{"formula": "Sn₆PtNi₃Co₂", "sg": "Pm", "xc": "DFT (r2SCAN)", "cell volume V [Å³]": 202.3, "number of atoms in the cell": 12, "volume per atom [Å³]": 16.86}
{"formula": "Sc2GaN3", "sg": "Immm", "xc": "DFT (PBE)", "volume of the unit cell [Å³]": 132.3, "number of formula units Z": 2}
{"formula": "LiLuSeS", "sg": "P1", "xc": "hybrid DFT (HSE06)", "cell volume [Å³]": 250.1, "number of formula units Z": 3}
{"formula": "Ge₂HfN₄", "sg": "Cc", "xc": "SevenNet-0 (machine-learned potential)", "volume of the unit cell (Z = 4) [Å³]": 339.4, "volume per atom [Å³]": 12.12}